We ran r²SCAN+rVV10 on vanadium ditelluride (space group P-3m1) and found that its frozen-geometry energy gain of ferromagnetic over antiparallel order is -12.9 meV per magnetic atom, its change in the magnetic energy difference (antiparallel minus parallel) per 1% volume increase is 1.77 meV per magnetic atom, its ratio of local moment magnitudes in the ferromagnetic state to those in the antiferromagnetic state is 1.02 and its relative volume excess of the ferromagnetic state over the antiparallel spin state is 1.13 %.